Calculated properties

| formula | space group | theory | computed VBM–CBM gap [eV] |
|---|---|---|---|
| triclinic ordered NaIn0.5Al0.5Se1.5S0.5 | P1 | evGW0@PBEsol | 3.5 |